First-principles data

LaYRuCu in F$\bar{4}$3m, #216
functional: r2SCAN meta-GGA
energy above hull: 94 meV/atom
cohesive energy: 4.76 eV/atom
states at Fermi level: 0.65 per eV per atom
unenhanced Sommerfeld coefficient: 6.12 mJ/(mol K²)
density: 7.55 g/cm³

CaMgAl in Imma, #74
functional: r2SCAN meta-GGA
energy above hull: 35 meV/atom
cohesive energy: 2.67 eV/atom
states at Fermi level: 0.55 per eV per atom
unenhanced Sommerfeld coefficient: 3.87 mJ/(mol K²)
density: 2.08 g/cm³

Ba2RhPdGe in P4/nmm
functional: r2SCAN meta-GGA
energy above hull: 52 meV/atom
cohesive energy: 4.14 eV/atom
states at Fermi level: 0.37 per eV per atom
unenhanced Sommerfeld coefficient: 4.35 mJ/(mol K²)
density: 6.30 g/cm³

W$_{2}$Mn$_{5}$AlB$_{2}$ in P4/mbm, #127
functional: r2SCAN meta-GGA
energy above hull: 133 meV/atom
cohesive energy: 4.96 eV/atom
states at Fermi level: 0.53 per eV per atom
unenhanced Sommerfeld coefficient: 12.6 mJ/(mol K²)
density: 10.21 g/cm³
formation energy with spin-orbit coupling: -0.150 eV/atom

RbCr$_{2}$Se$_{4}$ in C2/m, #12
functional: r2SCAN+rVV10
energy above hull: 34 meV/atom
cohesive energy: 3.67 eV/atom
states at Fermi level: 0.35 per eV per atom
unenhanced Sommerfeld coefficient: 5.74 mJ/(mol K²)
density: 4.58 g/cm³

CsCl-type YbRu
functional: r2SCAN meta-GGA
energy above hull: 140 meV/atom
cohesive energy: 4.20 eV/atom
states at Fermi level: 1.53 per eV per atom
unenhanced Sommerfeld coefficient: 7.22 mJ/(mol K²)
density: 12.32 g/cm³
formation energy with spin-orbit coupling: -0.104 eV/atom

Ca$_{8}$ZnSn$_{2}$ in C2/m, #12
functional: r2SCAN meta-GGA
energy above hull: 42 meV/atom
cohesive energy: 2.66 eV/atom
states at Fermi level: 0.40 per eV per atom
unenhanced Sommerfeld coefficient: 10.4 mJ/(mol K²)
density: 2.89 g/cm³
formation energy with spin-orbit coupling: -0.423 eV/atom

ScRuB$_{4}$ in Cmmm, #65
functional: r2SCAN meta-GGA
energy above hull: 31 meV/atom
cohesive energy: 6.52 eV/atom
states at Fermi level: 0.19 per eV per atom
unenhanced Sommerfeld coefficient: 2.70 mJ/(mol K²)
density: 5.56 g/cm³

YAl$_{3}$ in P6$_{3}$/mmc, #194
functional: r2SCAN meta-GGA
energy above hull: 15 meV/atom
cohesive energy: 4.18 eV/atom
states at Fermi level: 0.25 per eV per atom
unenhanced Sommerfeld coefficient: 2.32 mJ/(mol K²)
density: 3.66 g/cm³
observed: YAl3 (phase not stated): density = 3.613 g/cm³ (X-ray density)

Cu2OsBr6 in R-3
functional: r2SCAN+rVV10
energy above hull: 68 meV/atom
cohesive energy: 3.13 eV/atom
states at Fermi level: 0.17 per eV per atom
unenhanced Sommerfeld coefficient: 3.69 mJ/(mol K²)
density: 6.00 g/cm³
formation energy with spin-orbit coupling: -0.280 eV/atom

Ba4Cu3In in Pmm2
functional: r2SCAN meta-GGA
energy above hull: 101 meV/atom
cohesive energy: 2.87 eV/atom
states at Fermi level: 0.96 per eV per atom
unenhanced Sommerfeld coefficient: 18.00 mJ/(mol K²)
density: 5.17 g/cm³

HfTiCu in I4mm, #107
functional: r2SCAN meta-GGA
energy above hull: 17 meV/atom
cohesive energy: 5.10 eV/atom
states at Fermi level: 0.49 per eV per atom
unenhanced Sommerfeld coefficient: 3.48 mJ/(mol K²)
density: 9.52 g/cm³
formation energy with spin-orbit coupling: -0.120 eV/atom